First-principles data

Task: estimate the r2SCAN result for a neutral Si-on-Ge antisite (next to 4 Si) in Sn3Ge2Si3 (P3m1) (32-atom cell, from the pure elements).
Answer: formation energy E_f 0.1 eV

Task: estimate the PBEsol result for a neutral indium-on-scandium antisite defect (site 2 of 2) in Al2InN4Sc (P3m1, No. 156) (48-atom cell, from the pure elements).
Answer: formation energy E_f 3.5 eV

Task: estimate the r2SCAN result for a neutral barium vacancy in BaO12Sr3Ti4 (I4mm, No. 107) (Ba-rich).
Answer: formation energy E_f 9.0 eV

Task: estimate the r2SCAN result for the neutral hydrogen interstitial in Co4NbW (P-3m1, No. 164) (36-atom cell, from the pure elements).
Answer: formation energy E_f 0.2 eV